First-principles data

MnCaP2O7 (space group P-1), at 600 K
functional: r2SCAN+U
median mean free path of heat-carrying phonons: 2.7 nm
median group speed of heat-conducting phonon modes: 2.8 km/s
κ-weighted median phonon relaxation time: 0.91 ps

EuMoO4F (space group P21/c), at 600 K
functional: r2SCAN meta-GGA
median mean free path of heat-carrying phonons: 9.6 nm
median group speed of heat-conducting phonon modes: 2.4 km/s
κ-weighted median phonon relaxation time: 3.4 ps

Y2WO6 (space group P42/mnm), at 600 K
functional: r2SCAN meta-GGA
median mean free path of heat-carrying phonons: 8.9 nm
median group speed of heat-conducting phonon modes: 3.0 km/s
κ-weighted median phonon relaxation time: 2.3 ps

Ga2ZnGeN4 (space group I-42m), at 300 K
functional: r2SCAN meta-GGA
median mean free path of heat-carrying phonons: 330 nm
median group speed of heat-conducting phonon modes: 4.3 km/s
κ-weighted median phonon relaxation time: 70 ps

ZnCaBaP2 (space group Cmc21), at 300 K
functional: r2SCAN+rVV10
median mean free path of heat-carrying phonons: 41 nm
median group speed of heat-conducting phonon modes: 2.4 km/s
κ-weighted median phonon relaxation time: 14 ps

Ga2GeO5 (space group Pnnm), at 600 K
functional: r2SCAN meta-GGA
median mean free path of heat-carrying phonons: 4.4 nm
median group speed of heat-conducting phonon modes: 3.1 km/s
κ-weighted median phonon relaxation time: 1.3 ps

Ca2Ge3O8 (space group C2/m), at 300 K
functional: r2SCAN meta-GGA
median mean free path of heat-carrying phonons: 43 nm
median group speed of heat-conducting phonon modes: 4.0 km/s
κ-weighted median phonon relaxation time: 8.8 ps

Ni7Sr9O21 (space group R-3c), at 300 K
functional: r2SCAN+U
median mean free path of heat-carrying phonons: 18 nm
median group speed of heat-conducting phonon modes: 3.0 km/s
κ-weighted median phonon relaxation time: 6.6 ps